MS1 gives tetragonal Ba4SbTe2I (space group I4/mmm) a volume of the unit cell (16 atoms) of 724.6 Å³ and a volume per atom of 45.29 Å³.
MACE-MPA-0+D3(BJ) (machine-learned potential) predicts that trigonal magnesium zinc oxide MgZn3O4 (space group P3m1) has a conventional cell volume of 96.64 Å³ and a number of formula units Z of 1.
DFT-r2SCAN predicts that monoclinic HgMnIO6 (space group C2) has a unit-cell volume of 229.0 Å³ and a number of formula units Z of 2.
DFT-PBEsol gives cubic ordered Zn0.75Hg0.25Te (space group P-43m) a unit cell volume (8 atoms) of 235.9 Å³.
r²SCAN+U predicts that Cs2Cu2W3O12 (space group P212121) has a unit cell volume (Z = 4) of 1304 Å³.
MACE-MPA-0 (machine-learned potential) predicts that rhombohedral calcium zinc oxide CaZn3O4 (space group R3m) has a conventional cell volume (hexagonal axes, 24 atoms) of 330.6 Å³.
DFT-r2SCAN predicts that tetragonal barium strontium bismuth fluoride BaSrBiF (space group P4/nmm) has a cell volume V of 264.7 Å³, a number of formula units Z of 2 and a volume per atom of 33.08 Å³.
PET-OMat-S (machine-learned potential) predicts that rhombohedral aluminum niobium carbide AlNbC2 (space group R-3m) has a unit cell volume (hexagonal axes, 12 atoms) of 128.1 Å³.
SG4 predicts that Mg2Pd3Pb (space group C2/m) has a volume of the unit cell (Z = 2) of 201.3 Å³.
PET-MAD-S 1.6 (machine-learned potential) gives monoclinic Sn4Hg2S3Te3 (space group Pm) a volume of the unit cell (12 atoms) of 361.4 Å³ and a volume per atom of 30.12 Å³.
EAM (force field) predicts that tetragonal intermetallic CoFePt3Ni3 (space group P-4m2) has a volume of the unit cell (Z = 1) of 97.34 Å³.
DFT-PBEsol predicts that monoclinic Sr2GeS3 (space group C2/c) has a volume of the unit cell of 596.1 Å³ and a number of formula units Z of 4.
DFT-r2SCAN gives tetragonal lithium zinc rhodium fluoride LiZnRhF6 (space group P42nm) a cell volume (Z = 2) of 200.9 Å³.
r²SCAN+rVV10 gives monoclinic Ge3S5Se (space group Cm) a volume of the conventional unit cell of 367.1 Å³ and a number of formula units Z of 2.
DFT (LDA) gives orthorhombic potassium telluride KTe (space group Pbam) a conventional cell volume (8 atoms) of 253.5 Å³.
DFT-r2SCAN predicts that cubic intermetallic W3Pb (space group Pm-3n) has a cell volume (Z = 2) of 138.6 Å³ and a volume per atom of 17.33 Å³.
DFT-r2SCAN predicts that monoclinic PbHgSeTe (space group P2/m) has a unit-cell volume (Z = 2) of 235.0 Å³ and a volume per atom of 29.38 Å³.
DFT-PBEsol predicts that Sr2AsVO6 (space group P4/mmm) has a volume of the unit cell of 116.0 Å³, a number of atoms in the cell of 10 and a volume per atom of 11.60 Å³.
DFT-r2SCAN gives CsFeO3 (space group Pbcm) a cell volume V of 379.6 Å³ and a number of atoms in the cell of 20.
PET-OMAD-S (machine-learned potential) predicts that chalcopyrite CuAlS2 has a unit cell volume (Z = 4) of 288.8 Å³ and a volume per atom of 18.05 Å³.
DFT-PBEsol predicts that triclinic Sr2Pt8SbP11 (space group P1) has a unit cell volume of 388.4 Å³ and a number of formula units Z of 1.
rigid-ion Morse (force field) predicts that GeSnO4 (space group P-6m2) has a volume of the conventional unit cell (12 atoms) of 296.1 Å³ and a volume per atom of 24.67 Å³.
DFT-PBEsol gives MgCN2 (space group Pnma) a unit-cell volume of 168.2 Å³ and a number of atoms in the cell of 16.
r²SCAN+rVV10 predicts that orthorhombic Cs2BrCl5 (space group Pmc21) has a volume of the conventional unit cell of 533.9 Å³ and a number of formula units Z of 2.
DFT-PBEsol predicts that rutile MnF2 (space group P42/mnm) (remark: not the ground state) has a cell volume V (6 atoms) of 77.89 Å³.
DFT-r2SCAN gives monoclinic cobalt nickel indium antimonide CoNiInSb (space group P21) a conventional cell volume (8 atoms) of 125.8 Å³.
DFT-HSE06 gives tetragonal intermetallic Au5Cu3 (space group I4mm) a volume of the unit cell (16 atoms) of 249.4 Å³ and a volume per atom of 15.59 Å³.
BLYP predicts that tetragonal intermetallic HfPt2 (space group I4/mmm) has a volume of the unit cell (Z = 2) of 110.6 Å³ and a volume per atom of 18.43 Å³.
PBE+D3(BJ) gives hexagonal TiWS2Se2 (space group P-6m2) a volume of the conventional unit cell (6 atoms) of 113.7 Å³ and a volume per atom of 18.96 Å³.
EAM (force field) predicts that CoNiCu2 (space group Pmmm) has a cell volume of 45.54 Å³ and a number of formula units Z of 1.
DFT-r2SCAN gives CuAlSn2 (space group P21) a volume of the unit cell of 1929 Å³, a number of formula units Z of 20 and a volume per atom of 24.11 Å³.
DFT-r2SCAN predicts that monoclinic Li2SiS3 (space group Cc) has a cell volume V of 467.0 Å³, a number of atoms in the cell of 24 and a volume per atom of 19.46 Å³.